Crystal & Symmetry & Theory & Result \\
\hline
PbBeAsP & R3m & DFT-PBEsol & cell volume (hexagonal axes) 262.8 Å³; number of formula units Z 3 \\
HfTe2I2 & P-1 & rev-vdW-DF2 & cell volume 346.4 Å³; number of atoms in the cell 10 \\